Formula	Space group	Theory	Remark	Result
CdI2-type MnI₂	-	r2SCAN+rVV10	-	total magnetic moment per formula unit 0.00 μB
LuFeO3	R-3c	HSE12s	another spin order may be lower	total magnetic moment 5.0 μB/formula unit
BiTeI	No. 156	vdW-DF3-opt2	-	total magnetic moment 0.00 μB per formula unit
Ni4TiGe3O12	R-3	r²SCAN	-	total spin moment per formula unit 0.00 μB
Fe₄LaBaAs₄	No. 123	r²SCAN	-	net moment m per formula unit 0.00 Bohr magnetons
W₂Ta₂C₃	No. 139	r²SCAN	-	magnetic moment 0.00 μB per formula unit
SnCd₂Lu	No. 123	r2SCAN+rVV10	-	total spin moment 0.00 μB per formula unit
FeRbCl₄	No. 11	r2SCAN+U+rVV10	the magnetic order is undecided	total magnetic moment 0.00 μB per formula unit
Ru₂PuSiC	No. 63	r²SCAN	-	magnetic moment per formula unit 0.00 μB
AgCo4MnTe5Se3	Cm	PBEsol	another spin order may be lower	total magnetic moment 3.88 μB per formula unit
RuHfPb₂O₆	No. 107	PBE	another spin order may be lower	total magnetic moment 2.0 μB/formula unit
Mn₄Pt₄CoFe₃	No. 25	PBE	another spin order may be lower	net magnetic moment 25.80 μB per formula unit